Simulation summary

[r2SCAN] Zn3Pt4Sr2Ge (P-4m2, #115): Sr 4d contribution to N(EF) in states per eV per Sr atom = 0.42, Pt 5d contribution to N(EF) in states per eV per Pt atom = 0.24, Zn 3d contribution to N(EF) in states per eV per Zn atom = 0.009, Ge 4s contribution to N(EF) in states per eV per Ge atom = 0.042, Ge 4p contribution to N(EF) in states per eV per Ge atom = 0.81
[r2SCAN+rVV10] amorphous Al0.79Si0.16Ti0.05O1.605 (remark: a learned potential made the glass): harmonic specific heat at 100 K = 0.226 J g⁻¹ K⁻¹, harmonic specific heat at 150 K = 0.395 J g⁻¹ K⁻¹, harmonic specific heat at 200 K = 0.544 J g⁻¹ K⁻¹, harmonic specific heat at 250 K = 0.668 J g⁻¹ K⁻¹, harmonic specific heat at 300 K = 0.767 J g⁻¹ K⁻¹, harmonic specific heat at 400 K = 0.906 J g⁻¹ K⁻¹
[r2SCAN] LiCa6Ni3O12 (C2): density = 4.18 g/cm³, energy of cohesion = 5.16 eV atom⁻¹
[r2SCAN+SOC] Mo2CrAgO8 (P-3m1, #164): Cr orbital moment for magnetization along [−0.01 −0.02 1] = -0.037 μ_B, Cr orbital moment for magnetization along the a axis = -0.032 μ_B
[r2SCAN+U+rVV10] Cu2PuBr6 (P21/c): theoretical smallest direct gap = 0.58 eV, bandgap calculated with spin–orbit coupling (SOC) = 0.55 eV
[r2SCAN] LaMgAl11O19 (P63mc): formation enthalpy = -3.4 eV atom⁻¹
[r2SCAN+rVV10] LiGaAlAsTe2 (Cmc21): density = 4.47 g/cm³, formation energy ΔEcp relative to the most competing phases = 40 meV/atom, energy of cohesion = 3.40 eV atom⁻¹
[PBEsol] W5Ta (Cmmm, #65) (remark: without LO-TO splitting): maximum zone-center phonon frequency (no LO-TO splitting) = 219 cm⁻¹
[SCAN] BaKSb (F-43m, #216) (remark: doubtful): directional harmonic mean hole mass ⟨1/mh*⟩⁻¹ = 1.179 m_0
[HSE06+SOC] GaAsP (6.25% P)/AlGaAs (93.75% Al), coherently strained to (001)-oriented GaAs: conduction band offset of Al0.9375Ga0.0625As with respect to GaAs0.9375P0.0625 = 0.0867 eV, valence band offset of GaAs0.9375P0.0625 with respect to Al0.9375Ga0.0625As = 0.527 eV, theoretical band gap Eg of GaAs0.9375P0.0625 = 1.35 eV, theoretical band gap Eg of Al0.9375Ga0.0625As = 1.97 eV
[r2SCAN] AgPtSr2 (P2_1/m, #11): unscreened Drude plasma energy = 3.62 eV, smallest eigenvalue of the unscreened plasma frequency tensor = 2.97 eV, lowest plasmon excitation energy = 6.60 eV, plasmonic quality factor −ε1/ε2 at 633 nm = 0.12, solar absorptance of an opaque sample = 51 %, visible light transmittance of a 10 nm film = 40 %
[r2SCAN+SOC] ScAgTe2 (P-3m1, #164), CB electrons (remark: The undoped crystal's own electrons and holes change the coefficient by 10 μV/K or more up to 10¹⁸ per cm³ at 300 K, up to 10²⁰ at 600 K and up to 10²⁰ at 900 K, and the second set's often at heavier doping and lower temperature too. Those values, of which some even have their sign reversed, hang on the gap, and on giving electrons and holes the same relaxation time. r2SCAN usually makes a gap too narrow. HSE06 gives these bands a gap of 0.52 eV): thermopower S with 1e+18 carriers/cm³ at 300 K = -187 μV/K, thermopower S with 1e+19 carriers/cm³ at 300 K = -332 μV/K, thermopower S with 1e+20 carriers/cm³ at 300 K = -162 μV/K, thermopower S with 1e+21 carriers/cm³ at 300 K = -61 μV/K
[r2SCAN+U] MgNi2TeO6 (P21/c): Ni-site μ_spin magnitude (incl. SOC) = 1.68 μ_B
[r2SCAN shifted to the HSE06 gap] IrCuCdH6 (C2): zero-frequency electronic refractive index = 2.43, optical permittivity ε_opt = 5.92, index of refraction n for 589 nm light = 2.61, birefringence Δn at long wavelengths = 0.104, refractive-index anisotropy at 589 nm = 0.130, threshold energy for direct absorption of 1 per micrometer = 2.96 eV
[r2SCAN] calcium acid pyrophosphate (C2/c, #15), 300 K: median speed of heat-carrying phonons along the highest-κ direction = 3.5 km/s
[r2SCAN+rVV10] Ba5Sb2O2 (Cc, #9): pressure dependence of the mean index of refraction d⟨n⟩/dP = 14.74 10⁻³ per GPa, maximum stress-optic constant C = 23.27 per TPa, maximum acousto-optical figure of merit n⁶p²/(ρv³) for longitudinal sound waves = 21.27 10⁻¹⁵ s³/kg, max. Brillouin FOM (n⁷p²/ρv) = 602 10⁻⁹ m² s/kg
[r2SCAN] Tl2Pr (Cmmm, #65), (010)-oriented surface: surface energy σ = 0.7 J/m²
[r2SCAN] BSi2P (I-42d, #122), under 8 GPa pressure: wavenumber of the lowest-lying optical phonon at the Brillouin zone centre (negative if imaginary) = 211.7 cm⁻¹, lattice thermal conductivity (κxx + κyy + κzz)/3 at 300 K = 194.0 W/mK, 300 K lattice thermal conductivity (LTC) transverse to the c axis = 193.3 W/mK, lattice thermal conductivity in the c direction at 300 K = 195.4 W/mK, isotropic average of the lattice thermal conductivity tensor at 300 K in the absence of isotopic disorder = 210.4 W/mK
[r2SCAN+rVV10] ThPbLi2Te4 (P2/m, #10): principal EFG component Vzz at the Pb site = 6.25 ×10²¹ V/m², Pb quadrupolar asymmetry parameter ηQ = 0.11, principal EFG component Vzz at the Th site = -10.9 ×10²¹ V/m², Th quadrupolar asymmetry parameter ηQ = 0.40, size of the Th NMR quadrupolar coupling CQ = 819 MHz, maximum thorium nuclear quadrupole resonance (NQR) frequency = 239 MHz
[r2SCAN+SOC] Zn4TeSe2S (I-42m, #121): undoped electrical conductivity over relaxation time at 900 K = 7.2e-05 ×10¹⁸ per Ω m s
[MN15] SnPbTeSe (Pc, #7), 2:2 superlattice: theoretical energy gap = 1.8 eV
[r2SCAN] AlRu3Zr2 (P4/mmm, #123): principal EFG component Vzz at the Zr site = 0.20 ×10²¹ V/m², Zr quadrupolar asymmetry parameter ηQ = 0.00, size of the Zr NMR quadrupolar coupling CQ = 0.852 MHz, maximum zirconium nuclear quadrupole resonance (NQR) frequency = 0.255 MHz, principal EFG component Vzz at the Al site = -1.19 ×10²¹ V/m², Al quadrupolar asymmetry parameter ηQ = 0.00
[r2SCAN+rVV10] CaGeSe2 (Pmn21): phonon contribution to the Helmholtz free energy (T = 50 K) = 24 meV/atom, phonon contribution to the Helmholtz free energy (T = 100 K) = 18 meV/atom, phonon contribution to the Helmholtz free energy (T = 200 K) = -5 meV/atom, phonon contribution to the Helmholtz free energy (T = 298 K) = -41 meV/atom, phonon contribution to the Helmholtz free energy (T = 600 K) = -193 meV/atom, phonon contribution to the Helmholtz free energy (T = 1000 K) = -454 meV/atom
[r2SCAN+rVV10] indium monoselenide (C2/m, #12): elastic constant C11 = 86.3 GPa, elastic constant C12 = 15.2 GPa, elastic constant C13 = 19.3 GPa, elastic constant C22 = 60.5 GPa, elastic constant C23 = 9.1 GPa, elastic constant C33 = 27.8 GPa
[r2SCAN+rVV10 and PBEsol+U] MnZnBaTe3 (Cmcm, #63): optical permittivity ε_opt = 9.02, ionic dielectric constant = 9.33, refractive index n = 3.00, n_max − n_min = 0.187, reflectivity below the band gap = 0.250, electronic contribution to the polarizability = 31.2 Å³ per formula unit
[r2SCAN] Al5Ni2Y (I4/mmm, #139): dNN(Ni–Al) = 2.40 Å, dNN(Y–Al) = 2.89 Å
[r2SCAN] Pt4Y3Ca (I4/mmm, #139): bandgap calculated with spin–orbit coupling (SOC) = 0.00 eV
[r2SCAN+rVV10] Bi2La3Ca (P-4m2, #115) (remark: metallic, and in good metals electrons carry most of the heat): K/G = 1.73, vl = 3.46 km/s, transverse sound velocity = 1.98 km/s, average speed of sound = 2.20 km/s, Debye temperature = 202 K, lower limit of lattice thermal conductivity = 0.39 W/mK
[r2SCAN+rVV10] Ca5O6H2 (P-3m1, #164): mh* (ab plane) = 1.8 m_0
[a hydrogen-like model (on r2SCAN+rVV10's band mass)] HgCd2Se3 (Cc), Sn on Se's site (remark: a hydrogen-like estimate): depth of the donor charge transition level from the CBM = 0.01 eV, ionization energy of the deepest defect level, measured from the nearer band edge = 0.02 eV
[r2SCAN shifted to the HSE06 gap] Li2BeGeS4 (I-4): ordinary refractive index at 589 nm = 2.26, refractive index along the c axis at 589 nm = 2.28
[r2SCAN] RuNiCa2Ge2 (P-4m2, #115): unscreened Drude plasma energy = 3.33 eV, smallest eigenvalue of the unscreened plasma frequency tensor = 3.18 eV, lowest plasmon excitation energy = 14.33 eV, plasmonic quality factor −ε1/ε2 at 633 nm = 0.13, solar absorptance of an opaque sample = 49 %, visible light transmittance of a 10 nm film = 36 %